First-principles data

| formula | symmetry | system | method | result |
|---|---|---|---|---|
| Ba3Ca3As4P2 | P-62m | - | r²SCAN+rVV10 | dE_g/dP -2.5 meV/GPa; calculated derivative of the band gap with respect to ln V 0.11 eV; calculated logarithmic volume derivative of the minimum direct bandgap 1.84 eV; modulus of hydrostatic compression 44.6 GPa |
| trigonal Hf2S5SnTe | #156 | +1.5% biaxial strain in the (0001) plane | r²SCAN+D3(BJ) | length of lattice vector a 3.739 Å; c-axis lattice parameter 18.04 Å; volumetric mass density 5.807 g/cm³; average nearest-neighbor distance ⟨dNN⟩ 2.597 Å; minimum first-shell distance around S 2.520 Å; distance from sulfur to the furthest atom in its first coordination sphere 2.593 Å |
| trigonal Mn4O9Ta2 | #165 | at 300 K | r²SCAN+U | median heat-carrier MFP 33 nm; κ-weighted median phonon speed 2.8 km s⁻¹; κ-weighted median phonon relaxation time 9.6 ps |
| CuInSb | Fmmm | - | MACE-MPA-0 (machine-learned potential) | Hill shear modulus 10.56 GPa; E_Hill 29.97 GPa; polycrystalline Poisson's ratio ν (Hill average) 0.419; longitudinal wave velocity of the polycrystalline aggregate 3.123 km s⁻¹; isotropic aggregate VS 1.167 km s⁻¹; elastic-constant Debye temperature TD 142.0 K |